Calculated properties

Compound & Space group & Case & Theory & Remark & Result \\
\hline
BaPdPt$_{2}$Si$_{2}$ & P$\bar{3}$m1 & - & DFT (r2SCAN) & - & elastic constant C$_{11}$ 192 GPa; elastic constant C$_{12}$ 110 GPa; elastic constant C$_{13}$ 67.4 GPa; elastic constant C$_{33}$ 140 GPa; elastic constant C$_{44}$ 38.2 GPa; elastic constant C$_{14}$ 14.0 GPa \\
Na3YBr6 & P21/c & - & r2SCAN+rVV10 & - & energy above hull (E$_{hull}$) 7 meV per atom; crystal binding energy relative to isolated atoms 3.59 eV/atom; crystallographic density D$_{x}$ 3.70 g/cm³ \\
Sc4RuAl3 & P4/mmm & - & DFT (r2SCAN) & - & percentage change in lattice constant a for a volume change of 1% 0.21; Δc/c (%) per 1% ΔV/V 0.57 \\
MgMnWO$_{6}$ & P4$_{2}$nm & - & r2SCAN+U & - & energy above hull (E$_{hull}$) 61 meV per atom; crystallographic density D$_{x}$ 6.42 g/cm³ \\
Cu$_{4}$Ge$_{2}$HI$_{4}$Br & P$\bar{3}$m1 & - & HSEsol & - & calculated band gap 1.1 eV \\
rock-salt calcium polonide & - & - & DFT (r2SCAN) & - & shear elastic modulus 23 GPa; Young's modulus of elasticity 57 GPa \\
Sc$_{2}$MnCo$_{5}$B$_{2}$ & P4/mbm & - & DFT (r2SCAN) & - & mean atoms-in-molecules (AIM) basin volume for Sc 9.5 Å3; mean atoms-in-molecules (AIM) basin volume for Mn 12.1 Å3; mean atoms-in-molecules (AIM) basin volume for Co 12.8 Å3; mean atoms-in-molecules (AIM) basin volume for B 8.5 Å3 \\
KIrH$_{2}$Cl$_{8}$ & P$\bar{1}$ & - & r2SCAN+rVV10 & - & number of electrons in occupied 3p states per K atom 6.0; centre of gravity of the occupied K 3p states with respect to the top of the valence band -12.04 eV; number of electrons in occupied 5d states per Ir atom 6.9; centre of gravity of the occupied Ir 5d states with respect to the top of the valence band -3.76 eV; number of electrons in occupied 1s states per H atom 0.4; centre of gravity of the occupied H 1s states with respect to the top of the valence band -5.57 eV \\
SrHf$_{0.5}$Sn$_{0.5}$O$_{3}$/K$_{0.5}$Ag$_{0.5}$NbO$_{3}$ interface on K$_{0.5}$Ag$_{0.5}$NbO$_{3}$(001) & - & - & a dielectric-dependent hybrid + SOC & this method failed a lab check: barrier for electrons & CBO (K$_{0.5}$Ag$_{0.5}$NbO$_{3}$ − SrHf$_{0.5}$Sn$_{0.5}$O$_{3}$) -3.273 eV \\
YPtZn & P$\bar{6}$2m & - & DFT (r2SCAN) & - & formation enthalpy -1.0 eV/atom \\
LaMg$_{6}$In$_{6}$ & Immm & - & DFT (r2SCAN) & - & elastic constant C$_{11}$ 77.9 GPa; elastic constant C$_{12}$ 22.5 GPa; elastic constant C$_{13}$ 35.0 GPa; elastic constant C$_{22}$ 115 GPa; elastic constant C$_{23}$ 27.7 GPa; elastic constant C$_{33}$ 67.1 GPa \\
NiAsO$_{4}$·H$_{2}$O & C2/c & - & r2SCAN+U & - & number of electrons in occupied 3d states per Ni atom 8.0; centre of gravity of the occupied Ni 3d states with respect to the top of the valence band -3.22 eV; number of electrons in occupied 1s states per H atom 0.4; centre of gravity of the occupied H 1s states with respect to the top of the valence band -7.10 eV; number of electrons in occupied 4s states per As atom 0.5; centre of gravity of the occupied As 4s states with respect to the top of the valence band -8.74 eV \\
Ba4CaTi5O15 & P4/mmm & - & DFT (r2SCAN) & - & effective mass of holes in the a–b plane 1.9 mₑ; hole effective mass along the c axis 4.4 mₑ \\
LaCuSi & Immm & - & DFT (r2SCAN) & - & number of electrons in occupied 3p states per Si atom 3.1; centroid of the occupied Si 3p PDOS (E$_{F}$ = 0) -2.45 eV \\
InAsS & P2$_{1}$/m & positive charge carriers (holes) & r2SCAN + SOC & The undoped crystal's own electrons and holes change the coefficient by 10 μV/K or more up to 10²⁰ per cm³ at 300 K, up to 10²⁰ at 600 K and up to 10²⁰ at 900 K, and the second set's often at heavier doping and lower temperature too. Those values, of which some even have their sign reversed, hang on the overlap, and on giving electrons and holes the same relaxation time. r2SCAN can close a real gap. HSE06 gives these bands no gap & thermoelectric power at 900 K and a carrier density of 1e+18 cm⁻³ -16 uV/K; thermoelectric power at 900 K and a carrier density of 1e+19 cm⁻³ -14 uV/K; thermoelectric power at 900 K and a carrier density of 1e+21 cm⁻³ 48 uV/K \\
Sr$_{16}$Bi$_{2}$Zr$_{3}$Ti$_{11}$O$_{48}$ & P1 & - & r2SCANh & - & calculated E$_{g}$^SOC 2.42 eV; crystallographic density D$_{x}$ 5.51 g/cm³; E$_{hull}$ (compound itself excluded from the hull) 37 meV per atom \\
Sc$_{4}$Pd$_{2}$CuIn & R$\bar{3}$m & - & DFT (r2SCAN) & - & mean atoms-in-molecules (AIM) basin volume for Sc 11.6 Å3; mean atoms-in-molecules (AIM) basin volume for Pd 27.3 Å3; mean atoms-in-molecules (AIM) basin volume for Cu 22.5 Å3; mean atoms-in-molecules (AIM) basin volume for In 26.5 Å3 \\
Fe$_{5}$SiB$_{2}$ & I4/mcm & - & DFT-PBEsol & - & ω$_{p}$ for majority-spin electrons 1.9 eV; majority-spin density of states at the Fermi level 0.33 per eV per atom; λ$_{ep}$ for majority-spin carriers 0.39; electron–phonon transport coupling constant λ$_{tr}$ for majority-spin carriers 0.39; plasma frequency of the minority-spin carriers 2.2 eV; minority-spin density of states at the Fermi level 0.62 per eV per atom \\
Na$_{3}$GeTe$_{3}$(100) surface & P2$_{1}$/c & outermost layer Na, subsurface Te & r2SCAN+rVV10 & - & displacement of surface sodium atoms away from the middle of the slab -0.60 angstrom \\
Zn4InAs3 & R-3m & - & r2SCAN + SOC & The undoped crystal's own electrons and holes change the coefficient by 10 μV/K or more up to 10²¹ per cm³ at 300 K, up to 10²¹ at 600 K and up to 10²¹ at 900 K, and the second set's often at heavier doping and lower temperature too. Those values, of which some even have their sign reversed, hang on the overlap, and on giving electrons and holes the same relaxation time. r2SCAN can close a real gap. HSE06 gives these bands no gap & a-axis Seebeck coefficient α$_{a}$ (undoped, T = 300 K) -8 uV/K; a-axis Seebeck coefficient α$_{a}$ (undoped, T = 600 K) -16 uV/K; a-axis Seebeck coefficient α$_{a}$ (undoped, T = 900 K) -24 uV/K; S$_{c}$ (undoped, 300 K) -4 uV/K; S$_{c}$ (undoped, 600 K) -7 uV/K; S$_{c}$ (undoped, 900 K) -10 uV/K \\
Sc4AuZnC2 & P-6m2 & - & DFT (r2SCAN) & - & mean atoms-in-molecules (AIM) basin volume for Sc 10.8 Å3; mean atoms-in-molecules (AIM) basin volume for Au 28.3 Å3; mean atoms-in-molecules (AIM) basin volume for Zn 28.3 Å3; mean atoms-in-molecules (AIM) basin volume for C 17.9 Å3 \\
Sr16Bi7PdPtSc7O48 & P-1 & (11-1) surface & DFT (r2SCAN) & may be polar & surface energy 1.3 J m⁻² \\
C$_{10}$H$_{26}$Cl$_{2}$MgN$_{6}$O$_{8}$ & P$\bar{1}$ & - & r2SCAN+rVV10 & - & V$_{zz}$(Mg) 0.28 ×10²¹ V/m²; (V$_{xx}$ − V$_{yy}$)/V$_{zz}$ at the Mg site 0.59; magnitude of C$_{Q}$(Mg) 1.34 MHz; frequency of the uppermost Mg NQR line 0.380 MHz; V$_{zz}$(Cl) 2.07 ×10²¹ V/m²; (V$_{xx}$ − V$_{yy}$)/V$_{zz}$ at the Cl site 0.87 \\
RbBa$_{2}$BiO$_{5}$ & Immm & T = 300 K & DFT (r2SCAN) & - & upper cut-off frequency enclosing 50% of the integrated spectral thermal conductivity κ(ω) 53 cm^-1; upper cut-off frequency enclosing 90% of the integrated spectral thermal conductivity κ(ω) 324 cm^-1 \\